pyrite CoS$_2$, u: 8.1, j: 0.5, double counting: fixed, kelvin: 600
functional: PBEsol+DMFT at 600 K with U = 8.1 eV, J = 0.5 eV and a fixed double counting, paramagnetic
DMFT gap in the paramagnetic phase: 0.0 eV
mass renormalisation factor within DMFT: 2.1
Sommerfeld constant per formula unit calculated within DMFT: 13.9 mJ/(mol K²)
largest PM-state long-lived site magnetic moment along one axis calculated with DMFT: 0.6 μ_B
largest instantaneous local magnetic moment along one axis from DMFT: 1.40 μ_B
expt.: CoS2 (Pa-3): band gap 0 eV (a metal, no gap), Sommerfeld coefficient 21.6 mJ/(mol K²) (single crystal)

C4 I1 Nd1 Se1 (Pm)
functional: a learned potential, harmonic, at constant volume, on a structure that the potential relaxed and DFT didn't
lattice specific heat C$_v$ at 298 K (harmonic phonons, ML potential): 106.4 J/(mol K)

LiNbO3-type SnMnO$_3$
functional: PBEsol, harmonic
maximum lattice vibrational frequency at the PBEsol level: 624 cm^-1
largest imaginary phonon frequency from PBEsol (shown as negative, 0 if none): 0 cm^-1
lowest Γ-point optical phonon frequency (PBEsol, negative if imaginary): 113 cm^-1
harmonic C$_v$(298 K) from PBEsol: 101.5 J/(mol K)

AlB2-type ZrB$_2$ (P6/mmm), under 10 GPa
functional: DFT-PBEsol
frequency of the lowest Γ-point optical mode (negative values denote imaginary frequencies): 485.5 cm^-1
mean linear expansion coefficient α at 300 K: 3.882 ppm/K
linear thermal expansion coefficient perpendicular to the c axis at 300 K: 3.312 ppm/K
CTE ∥ c at 300 K: 5.020 ppm/K
macroscopic Grüneisen parameter at 300 K: 1.279
isobaric heat capacity C$_p$ at T = 300 K: 46.41 J/(mol K)
expt.: ZrB2 (AlB2 type, P6/mmm) at ambient pressure: linear thermal expansion coefficient 6.8 10⁻⁶/K; ZrB2 (P6/mmm) at ambient pressure: heat capacity 48.064 J/(mol K) (298 K); ZrB2 (hexagonal, P6/mmm) at ambient pressure: linear thermal expansion coefficient 6.8 10⁻⁶/K (in the basal plane, 298 to 1273 K), linear thermal expansion coefficient 5.9 10⁻⁶/K (along c, 298 to 1273 K)